[r2SCAN] LaAu2InGe in P4/nmm, No. 129: orbital-resolved DOS at EF for Ge 4p (eV⁻¹ per Ge atom) = 0.33
[SevenNet-0 (machine-learned potential)] Rh5Zn in P4/mmm: lowest zone-centre optic mode frequency (negative when imaginary) = 59.37 1/cm
[r²SCAN+rVV10 with HSE06 band edges] In3AsP2 in Cc, No. 9, point defect C_P, 4a (0.38, 0.42, 0.13), allowed μi giving the lowest defect ΔHf: formation energy with the Fermi level at midgap = 2.36 eV
[r2SCAN] MgAl2O4 in Imma, No. 74: me*[100] = 0.37 m_e, me* along c = 0.41 m_e, electron effective mass along b = 0.41 m_e